Computed values

With r2SCAN+U, we obtain for rhombohedral CuFeO3 in No. 148 (remark: without scattering by spins) a BTE-calculated LTC along the a axis at 300 K using r2SCAN+U of 14.63 W/m·K, a b-axis κL at 300 K from the phonon BTE with r2SCAN+U of 14.63 W/m·K, a r²SCAN+U Boltzmann transport lattice thermal conductivity κ_lat along [001] at 300 K of 16.39 W/m·K, a lattice thermal conductivity along the most conductive direction at 300 K (BTE, r2SCAN+U) of 16.39 W/m·K and a κl,avg (300 K, isotopically pure, BTE, r²SCAN+U) of 15.31 W/m·K.